{"formula": "NiGe2SeTe2", "sg": "I4/mmm", "case": "on the lattice of SnGe2SeTe2", "xc": "SOGGA11", "density of states within about 0.2 eV of the Fermi level [states/eV per atom]": 0.694}
{"formula": "Hf2Zr2C3O", "sg": "R-3m", "case": "at 15 GPa", "xc": "optB88-vdW", "density of states within about 0.2 eV of the Fermi level [states/eV per atom]": 0.289}
{"formula": "D03 Cu₃Al", "case": "+1% axial strain along [111] at fixed cross-section", "xc": "hybrid DFT (HSE06)", "density of states within about 0.2 eV of the Fermi level [states/eV per atom]": 0.212, "mean Fermi velocity [10⁵ m/s]": 14.87}
{"formula": "Ag4 Mg1 Sn1", "sg": "F4̄3m", "xc": "HISS+SOC", "density of states within about 0.2 eV of the Fermi level [states/eV per atom]": 0.147}
{"formula": "Ge1 Si1 Ti2 W2", "sg": "P4mm", "xc": "DFT (r2SCAN)", "density of states within about 0.2 eV of the Fermi level [states/eV per atom]": 0.640, "Drude plasma energy (mean over directions) [eV]": 4.200, "Drude plasma energy (in the basal plane) [eV]": 4.720, "Drude plasma energy (along c) [eV]": 2.896, "resistivity times mean free path, ρλ (mean over directions) [10⁻¹⁶ Ω m²]": 12.23, "resistivity times mean free path, ρλ (in the basal plane) [10⁻¹⁶ Ω m²]": 10.25}
{"formula": "As1 C2 Hf4 Se1", "sg": "P6̄m2", "case": "-2.25% biaxial strain in (0001), no Poisson relaxation", "xc": "DFT (r2SCAN)", "density of states within about 0.2 eV of the Fermi level [states/eV per atom]": 0.283, "energy relative to the unstrained cell [meV/atom]": 21.42, "mean in-plane stress, positive in tension [GPa]": -10.05}
{"formula": "Pd8SbSe2", "sg": "C2/m", "case": "(100) surface, 13.9 Å film", "xc": "hybrid DFT (HSE06)", "density of states within about 0.2 eV of the Fermi level [states/eV per atom]": 0.321}
{"formula": "B2 VRu", "sg": "Pm-3m", "xc": "revTPSS", "density of states within about 0.2 eV of the Fermi level [states/eV per atom]": 1.571, "mean Fermi velocity [10⁵ m/s]": 3.090}
{"formula": "S2 Se2 Sn1 Ti1", "sg": "Cm", "case": "-0.8% axial strain in the [010] direction", "xc": "DFT (r2SCAN)", "density of states within about 0.2 eV of the Fermi level [states/eV per atom]": 0.189}
{"formula": "BaAgGa6", "sg": "P4/mmm", "xc": "HISS+SOC", "density of states within about 0.2 eV of the Fermi level [states/eV per atom]": 0.237}
{"formula": "CuTiNS", "sg": "R-3m", "case": "on the lattice of CuHfNS", "xc": "DFT-PBEsol", "density of states within about 0.2 eV of the Fermi level [states/eV per atom]": 0.293}
{"formula": "Co2 Ni3", "sg": "Immm", "case": "lattice fixed to that of Rh₂Ni₃", "xc": "BEEF-vdW", "density of states within about 0.2 eV of the Fermi level [states/eV per atom]": 1.334, "spin polarisation near the Fermi level [%]": -76.39, "largest spin moment on one atom [μB]": 1.810}
{"formula": "Fe5 Nb4 Sc1", "sg": "P4/mmm", "case": "-1.2% axial strain in the [100] direction", "xc": "vdW-DF2", "density of states within about 0.2 eV of the Fermi level [states/eV per atom]": 0.843, "spin polarisation near the Fermi level [%]": 58.52, "largest spin moment on one atom [μB]": 1.091}
{"formula": "As1 Te1 Y2", "sg": "R3̄m", "xc": "OFR2", "density of states within about 0.2 eV of the Fermi level [states/eV per atom]": 0.375, "mean Fermi velocity [10⁵ m/s]": 6.123}
{"formula": "Al2 Ni1 Y1", "sg": "Cmcm", "xc": "mBEEF", "density of states within about 0.2 eV of the Fermi level [states/eV per atom]": 0.426}
{"formula": "Hf1 N3 Y2", "sg": "P3̄m1", "xc": "LDA (VWN)", "density of states within about 0.2 eV of the Fermi level [states/eV per atom]": 0.188}
{"formula": "hcp Cd", "case": "external pressure of 1.5 GPa", "xc": "optB86b-vdW", "density of states within about 0.2 eV of the Fermi level [states/eV per atom]": 0.244, "mean Fermi velocity [10⁵ m/s]": 13.19, "Drude plasma energy (mean over directions) [eV]": 7.953, "Drude plasma energy (in the basal plane) [eV]": 7.642, "Drude plasma energy (along c) [eV]": 8.540, "resistivity times mean free path, ρλ (mean over directions) [10⁻¹⁶ Ω m²]": 12.11}
{"formula": "Al1 O6 Sc1 Sr2", "sg": "Fm3̄m", "case": "lattice fixed to that of Sr₂TiAlO₆", "xc": "rSCAN", "density of states within about 0.2 eV of the Fermi level [states/eV per atom]": 0.751}
{"formula": "Cu5Ag", "sg": "P-6m2", "xc": "DFT (r2SCAN)", "remark": "doubtful", "density of states within about 0.2 eV of the Fermi level [states/eV per atom]": 0.303}
{"formula": "Ni2 Pd5 Sb1", "sg": "I4/mmm", "xc": "DFT (LDA)", "density of states within about 0.2 eV of the Fermi level [states/eV per atom]": 1.172, "spin polarisation near the Fermi level [%]": -67.87, "largest spin moment on one atom [μB]": 0.556}
{"formula": "Ge2 Mo3 Si4(110) surface", "sg": "I4/mmm", "case": "slab thickness = 9.1 Å", "xc": "DFT-PBEsol", "density of states within about 0.2 eV of the Fermi level [states/eV per atom]": 0.499}
{"formula": "As2 B1 In3 N2", "sg": "Cm", "case": "lattice fixed to that of Ga₃BN₂As₂", "xc": "DFT (r2SCAN)", "density of states within about 0.2 eV of the Fermi level [states/eV per atom]": 0.080}
{"formula": "Al3 Ni1", "sg": "Pmmm", "case": "(001) biaxial strain, ε = +1.6%", "xc": "vdW-DF", "density of states within about 0.2 eV of the Fermi level [states/eV per atom]": 0.446, "mean Fermi velocity [10⁵ m/s]": 7.270}
{"formula": "Cd2 Fe3 Ga1", "sg": "P4/mmm", "xc": "r2SCAN+SOC", "density of states within about 0.2 eV of the Fermi level [states/eV per atom]": 0.457, "largest spin moment on one atom [μB]": 2.911, "largest orbital moment on one atom, in size [μB]": 0.054}
{"formula": "Hf4 N4 Nb1", "sg": "I4/m", "case": "external pressure of 20 GPa", "xc": "revTPSS", "density of states within about 0.2 eV of the Fermi level [states/eV per atom]": 0.309}
{"formula": "In1 Pd2 Sr1", "sg": "Pmma", "case": "(001) biaxial strain, ε = -1%", "xc": "rMS-RPBEl", "density of states within about 0.2 eV of the Fermi level [states/eV per atom]": 0.410}
{"formula": "In1 Ni2 Zr1", "sg": "P6₃/mmc", "xc": "DFT (r2SCAN)", "density of states within about 0.2 eV of the Fermi level [states/eV per atom]": 0.613}
{"formula": "Cu1 P2 Pd7(100) surface", "sg": "I4/mmm", "case": "slab thickness = 3.9 Å", "xc": "DFT-PBEsol", "remark": "doubtful", "density of states within about 0.2 eV of the Fermi level [states/eV per atom]": 0.373}
{"formula": "Hf4 Zr1", "sg": "I4/m", "case": "lattice fixed to that of Sc₄Zr", "xc": "rev-vdW-DF2", "density of states within about 0.2 eV of the Fermi level [states/eV per atom]": 1.543}
{"formula": "Ta5Mo", "sg": "C2/m", "case": "on the lattice of V5Mo", "xc": "DFT (r2SCAN)", "density of states within about 0.2 eV of the Fermi level [states/eV per atom]": 0.815}
{"formula": "beta-Nb₂C(101̄0) surface", "case": "slab thickness = 20.2 Å", "xc": "r2SCAN+SOC", "density of states within about 0.2 eV of the Fermi level [states/eV per atom]": 0.475}
{"formula": "Gd1 Pt1 Si1(110) surface", "sg": "I4₁md", "case": "slab thickness = 5.8 Å", "xc": "hybrid DFT (HSE06)", "density of states within about 0.2 eV of the Fermi level [states/eV per atom]": 0.450, "spin polarisation near the Fermi level [%]": -14.65, "largest spin moment on one atom [μB]": 7.148}